formula & space group & method & result \\
\hline
rhombohedral ordered GeTe$_{0.875}$Se$_{0.125}$ & R3m, No. 160 & r2SCAN+rVV10 & percentage change in lattice constant a for a volume change of 1% 0.15; percent change in lattice parameter c per 1% change in volume 0.69 \\
BaMg2Ge2 & I4/mmm & r²SCAN & percentage change in lattice constant a for a volume change of 1% 0.29; percent change in lattice parameter c per 1% change in volume 0.42 \\
BaLa2PdO5 & P4/mbm & r²SCAN & percentage change in lattice constant a for a volume change of 1% 0.35; percent change in lattice parameter c per 1% change in volume 0.30 \\
orthorhombic intermetallic Ba$_{3}$Al$_{2}$Sn$_{2}$ & Immm, No. 71 & r²SCAN & percentage change in lattice constant a for a volume change of 1% 0.27; percentage b-axis strain at 1% volumetric strain 0.38; percent change in lattice parameter c per 1% change in volume 0.35 \\
YCrTeO6 & P-31c & r2SCAN+U & percentage change in lattice constant a for a volume change of 1% 0.23; percent change in lattice parameter c per 1% change in volume 0.54 \\